formula  space group  method  result
Ga2 Ni6 Y3  Im-3m, No. 229  DFT-r2SCAN  absorption cross section per unit volume of a small sphere in water from 400 to 700 nm 19 μm²/μm³; absorption cross section per unit volume of a small sphere in water from 700 to 1350 nm 4.2 μm²/μm³
C13H16Cl2N4O4S  P-1  r2SCAN+rVV10  H–N nearest-neighbor distance 1.02 Å; C–H nearest-neighbor distance 1.08 Å; C–O nearest-neighbor distance 1.21 Å; C–N nearest-neighbor distance 1.33 Å; NN C–C separation 1.39 Å; O–S nearest-neighbor distance 1.44 Å
Fe1 La1 Mo1 O6 Sr1  P2_1, No. 4  r2SCAN+U  largest local moment 3.93 μB; magnetization 0.00 T; energetic preference for ferromagnetism over the lowest-lying alternative ordering -132 meV per magnetic atom
Br6 Na1 Rb1 Re1  P-31c, No. 163  r2SCAN+rVV10  m_e* (∥ ab) 7.8 mₑ; conduction-band effective mass along c 19 mₑ